| formula | symmetry | functional | result |
|---|---|---|---|
| Bi14PdBr16 | P-1, no. 2 | r2SCAN+rVV10 | mean Bader effective charge QB of Bi 0.70 e; mean Bader effective charge QB of Pd -0.62 e; mean Bader effective charge QB of Br -0.57 e |
| ZrTaSn | I4/mmm, no. 139 | r2SCAN | n(Sn 5p) per atom summed over filled states 3.0; band center ε_5p − EF of occupied Sn states -2.91 eV |
| lanthanum pentaphosphide | P21/m, no. 11 | r2SCAN | rms vibrational amplitude of lanthanum along a single axis at T = 0 K 0.039 Å; rms vibrational amplitude of phosphorus along a single axis at T = 0 K 0.052 Å |
| Ba4Mn3ZrO12 | R-3m, no. 166 | r2SCAN+U | maximum phonon wavenumber 791 cm⁻¹; ⟨ωph⟩ 329 cm⁻¹; Debye temperature from the mean lattice vibrational frequency 632 K; largest gap in the phonon spectrum 26 cm⁻¹; zero-point energy 61.2 meV atom⁻¹; specific heat cv at 298 K 0.395 kJ/(kg K) |